{"compound": "LuNiCd5 intermetallic", "space_group": "Cmcm", "method": "r²SCAN", "total spin moment per formula unit [μB]": 0.00}
{"compound": "TaMnRh2", "space_group": "P4/mmm", "method": "r²SCAN", "remark": "another spin order may be lower", "total spin moment per formula unit [μB]": 4.55}
{"compound": "IrSi3P3", "space_group": "Cm", "method": "r2SCAN+rVV10", "total spin moment per formula unit [μB]": 0.00}
{"compound": "gadolinium iron boride (GdFeB4)", "space_group": "Pbam", "method": "r²SCAN", "total spin moment per formula unit [μB]": 5.5}
{"compound": "PtHfTeSe6", "space_group": "P21/m", "method": "r2SCAN+rVV10", "total spin moment per formula unit [μB]": 0.00}
{"compound": "Co6N", "space_group": "P-31m", "method": "r2SCAN+rVV10", "remark": "another spin order may be lower", "total spin moment per formula unit [μB]": 11.43}
{"compound": "yttrium iridium germanide (Y2Ir3Ge5)", "space_group": "Ibam", "method": "r²SCAN", "total spin moment per formula unit [μB]": 0.00}
{"compound": "LaY2Co2 intermetallic", "space_group": "R-3m", "method": "PBEsol", "remark": "the magnetic order is undecided", "total spin moment per formula unit [μB]": 0.62}